r2SCAN predicts that Ba2Zn4InAl3 (space group P-4m2) has a distance to the convex hull of 52 meV atom⁻¹, an atomisation energy per atom of 2.60 eV atom⁻¹, a D(E_F) of 0.43 per eV per atom, a bare Sommerfeld coefficient of 10.2 mJ/(mol K²) and a crystallographic density D_x of 5.23 g/cm^3.
r2SCAN predicts that TiRhPd (space group P6₃/mmc, No. 194) has a distance to the convex hull of 79 meV atom⁻¹, an atomisation energy per atom of 5.42 eV atom⁻¹, a D(E_F) of 0.87 per eV per atom, a bare Sommerfeld coefficient of 6.12 mJ/(mol K²) and a crystallographic density D_x of 9.69 g/cm^3.